Simulation summary

SrBi₂HfO₆ (space group R3) / HSE06 (remark: without LO-TO splitting) / ω_max(Γ) 643 cm^-1
SnAgSb (space group P4/nmm) / PBEsol (remark: without LO-TO splitting) / ω_max(Γ) 114 cm^-1
La₂SnO₅ (space group Pnma) / r2SCANh (remark: without LO-TO splitting) / ω_max(Γ) 713 cm^-1
Au4Ge (space group I4/m) / PBEsol (remark: without LO-TO splitting) / ω_max(Γ) 129 cm^-1
Be5STe4 (space group R3m), +1% biaxial strain in the (10-10) plane / PBEsol (remark: without LO-TO splitting) / ω_max(Γ) 580 cm^-1
HfSnS2Se2 (space group P-3m1), -1% biaxial strain in the (0001) plane / rev-vdW-DF2 (remark: without LO-TO splitting) / ω_max(Γ) 339 cm^-1
LaCuAs (space group P63/mmc) / PBEsol (remark: without LO-TO splitting) / ω_max(Γ) 244 cm^-1
Ba₃Cu₂O₅ (space group Immm) / PBEsol (remark: without LO-TO splitting) / ω_max(Γ) 481 cm^-1